DFT results

At the r2SCAN with HSE06 band edges level, a gadolinium substitutional on calcium (Gd_Ca) in rhombohedral Ca3SiO5 [R3m] (9b site (0.15, 0.85, 0)) (remark: further charges may be stable; The perfect crystal gains by a distortion that a defect or a carrier set off in another calculation, so it is probably unstable at 0 K, and these numbers are for the undistorted form) shows a number of unpaired electrons outside 4f shells in charge state +1 of 0.00 and a number of unpaired electrons outside 4f shells in charge state 0 of 1.
At the r2SCAN+rVV10 with HSE06 band edges level, a magnesium substitutional on dysprosium (Mg_Dy) in Na3DyCl6 [P21/c] shows a number of unpaired electrons outside 4f shells in charge state +1 of 0.00, a number of unpaired electrons outside 4f shells in charge state 0 of 1 and a number of unpaired electrons outside 4f shells in charge state -1 of 0.00.
According to r2SCAN with HSE06 band edges, a promethium substitutional on potassium (Pm_K) in KHfS2F [P21/m] (remark: further charges may be stable) has a number of unpaired electrons outside 4f shells in charge state +2 of 0.00 and a number of unpaired electrons outside 4f shells in charge state +1 of 1.
According to r2SCAN with HSE06 band edges, a neodymium substitutional on scandium (Nd_Sc) in ScAlN2 [Pmc21] has a number of unpaired electrons outside 4f shells in charge state +1 of 1 and a number of unpaired electrons outside 4f shells in charge state 0 of 0.00.
At the r2SCAN with HSE06 band edges level, a rubidium antisite on the samarium site (Rb_Sm) in beta-RbSmMo2O8 (remark: further charges may be stable) shows a number of unpaired electrons outside 4f shells in charge state -1 of 1 and a number of unpaired electrons outside 4f shells in charge state -2 of 0.00.
According to r2SCAN with HSE06 band edges, a samarium substitutional on strontium (Sm_Sr) in BaSr2F6 [I4/mmm] has a number of unpaired electrons outside 4f shells in charge state +1 of 0.00 and a number of unpaired electrons outside 4f shells in charge state 0 of 1.
At the r2SCAN with HSE06 band edges level, Tm on Ca's site in PbSb2O6-type CaSb2O6 [P-31m] (remark: further charges may be stable) shows a number of unpaired electrons outside 4f shells in charge state +1 of 0.00 and a number of unpaired electrons outside 4f shells in charge state 0 of 1.
According to r2SCAN with HSE06 band edges, a dysprosium antisite on the niobium site (Dy_Nb) in DyNbO4 [I41/a] has a number of unpaired electrons outside 4f shells in charge state +4 of 0.00, a number of unpaired electrons outside 4f shells in charge state +3 of 1, a number of unpaired electrons outside 4f shells in charge state +2 of 0.00, a number of unpaired electrons outside 4f shells in charge state -1 of 1 and a number of unpaired electrons outside 4f shells in charge state -2 of 0.00.